DFT results

r²SCAN+rVV10 and r²SCAN run on Ag2CaSe4Sn (I222) finished: elastic constant (C11) = 86.5 GPa, elastic constant (C12) = 22.7 GPa, elastic constant (C13) = 33.1 GPa, elastic constant (C22) = 58.7 GPa, elastic constant (C23) = 23.4 GPa, elastic constant (C33) = 32.1 GPa
HSE06 run on BiCaLaTe (R3m) finished: computed band gap = 0.64 eV
r²SCAN+U and HSE06 run on AsCuNi2O6 (R3) finished: static permittivity = 18.5
r²SCAN+rVV10 run on Fd-3m La2Hf2O7(110) on F-43m AlSb(110) finished: work of separation = 0.806 J/m², shortest distance across = 1.76 Å, interface dipole = -1.38 eV
r²SCAN with HSE06 band edges run on Cu2HgS4Sn (I-42m), Sb-for-Sn substitution (Sb(Sn)) finished: unpaired electrons (charge +1) = 0.00, unpaired electrons (charge 0) = 1
the study of doping limits (r²SCAN, against HSE06's band edges) run on CuNdS2 (P2_1/c) finished: n-type doping limit below the conduction-band bottom = 0.93 eV, p-type doping limit above the valence-band top = -0.07 eV
PBEsol+DMFT at 600 K with a fixed double counting run on Co2ScTi (Fm-3m), double counting: fixed, bands: pbesol, kelvin: 600 finished: magnetic ions' share of the states at the poorer edge of the gap by DMFT, taken as 0 if there is no gap or a wide band sets it = 0.00 %
r²SCAN + SOC run on C4H6N8O4 (Fdd2) finished: valence spin splitting = 0.00 meV, conduction spin splitting = 0.00 meV